Calculated properties

Task: estimate the r2SCAN result for Ca3IrGe3 [Cmcm].
Answer: states at the Fermi level 0.42 per eV per atom

Task: estimate the r2SCAN result for Ti2Nb2VB6 [Cmmm].
Answer: states at the Fermi level 0.20 per eV per atom

Q: What does r2SCAN give for Y6Au5Ga [Immm]?
A: The states at the Fermi level is 0.51 per eV per atom.

Q: What does r2SCAN give for LaSc2Co [P4/mmm]?
A: The states at the Fermi level is 0.86 per eV per atom.

Q: What does r2SCAN give for Ac2MgRhO6 [P21/c]?
A: The states at the Fermi level is 0.17 per eV per atom.

Task: estimate the r2SCAN result for Ti2AuIn [Pmmn].
Answer: states at the Fermi level 0.45 per eV per atom

Q: What does r2SCAN give for Pr3Os [Pnma]?
A: The states at the Fermi level is 0.93 per eV per atom.

Q: What does r2SCAN give for In2AsSe [P4/mmm]?
A: The states at the Fermi level is 0.22 per eV per atom.

Q: What does r2SCAN give for Sc4RuPt3 [P4/mmm]?
A: The states at the Fermi level is 0.46 per eV per atom.

Q: What does r2SCAN+rVV10 give for CsBa2SnS4 [Cmcm]?
A: The states at the Fermi level is 0.052 per eV per atom.

Task: estimate the r2SCAN+U result for MnF3 [Pm-3m].
Answer: states at the Fermi level 0.13 per eV per atom

Task: estimate the r2SCAN result for IrCu3 [P4/nmm].
Answer: states at the Fermi level 0.38 per eV per atom